Computed values

## Hg2Sn2STe3 (space group Pmmm)
PBEsol results
volume of the unit cell: 217.2 Å³
number of atoms in the cell: 8
volume per atom: 27.16 Å³

## Cs2PtF6 (space group Fm-3m)
vdW-DF results
unit-cell volume (Z = 4): 738.5 Å³
volume per atom: 20.51 Å³

## SrW5Ge3 (space group Cmcm)
r2SCAN results
unit cell volume (36 atoms): 656.6 Å³
volume per atom: 18.24 Å³

## Zr5O8 (space group No. 166)
MACE-MPA-0 (machine-learned potential) results
remark: doubtful: it relaxed to a cell whose proportions differ from the given one's by over 8%
volume of the unit cell (hexagonal axes): 547.0 Å³
number of formula units Z: 3
volume per atom: 14.03 Å³

## Rb3MgF6 (space group No. 87)
r2SCAN results
unit-cell volume (20 atoms): 369.2 Å³

## LaRuRhP2 (space group No. 119)
r2SCAN results
cell volume (10 atoms): 179.0 Å³

## HfSi2O6 (space group No. 5)
r2SCAN results
unit cell volume: 272.6 Å³
number of atoms in the cell: 18

## alpha-PbO2-type SnO2 (space group Pbcn)
PBEsol results
unit-cell volume: 143.6 Å³
number of atoms in the cell: 12

## MgMnCo2 (space group P4/mmm)
PET-OMat-S (machine-learned potential) results
unit cell volume: 50.22 Å³
number of formula units Z: 1
volume per atom: 12.56 Å³

## AlB5P6 (space group No. 38)
PBE+D3(BJ) results
conventional cell volume: 392.0 Å³
number of formula units Z: 2
volume per atom: 16.33 Å³

## CsTlWO4 (space group No. 156)
HSEsol results
volume of the conventional unit cell (Z = 2): 299.2 Å³
volume per atom: 21.37 Å³

## Ti (space group No. 191)
GFN1-xTB (tight binding) results
cell volume V: 54.79 Å³
number of atoms in the cell: 3